- cubic Ce3Ni3Sb4 [I-43d, #220]: r²SCAN unit cell volume 856.4 Å³, number of formula units Z 4
- PtAsBr [P42/mmc]: r²SCAN+rVV10 unit cell volume 292.7 Å³, number of atoms in the cell 12
- rhombohedral GaSiAsS [R3m, #160]: HSE06+D3 unit cell volume (hexagonal axes) 255.8 Å³, number of formula units Z 3, volume per atom 21.32 Å³
- AgFe2GaTe4 [Aem2]: PET-OMat-S (machine-learned potential) (remark: not the ground state) unit cell volume (32 atoms) 961.5 Å³
- triclinic Na2Pb2Fe5O11 [P1, #1]: r²SCAN+rVV10 unit cell volume (20 atoms) 268.2 Å³
- V3S4Se2 [P3m1]: r²SCAN+D3(BJ) unit cell volume (Z = 1) 170.0 Å³
- Sn2GeS6 [P-3m1]: rev-vdW-DF2 unit cell volume 197.2 Å³, number of atoms in the cell 9
- Zr2CuZn6 [P-3m1]: PET-OMAD-S (machine-learned potential) unit cell volume 137.6 Å³, number of formula units Z 1
- tetragonal Mn3Co [P-4m2, #115]: GGA-PBEsol unit cell volume (Z = 1) 41.01 Å³, volume per atom 10.25 Å³
- tetragonal CrAg [P4/mmm, #123]: r²SCAN unit cell volume 32.56 Å³, number of atoms in the cell 2, volume per atom 16.28 Å³
- CdHgZn2S4 [Pm]: WC unit cell volume 175.4 Å³, number of formula units Z 1, volume per atom 21.92 Å³
- Mg3CaO4 [Cmmm]: PBEsol+D3(BJ) unit cell volume (Z = 2) 162.9 Å³
- monoclinic FeSeO [P21/c, #14]: r²SCAN unit cell volume (Z = 4) 143.2 Å³
- CaRhF6 [R-3]: GGA-PBEsol unit cell volume (hexagonal axes) 369.0 Å³, number of atoms in the cell 24
- tetragonal LiCu3 [I4/mmm, #139]: r²SCAN unit cell volume (Z = 2) 92.48 Å³
- Sr2P [R-3m]: GGA-PBEsol unit cell volume (hexagonal axes) 366.3 Å³, number of formula units Z 3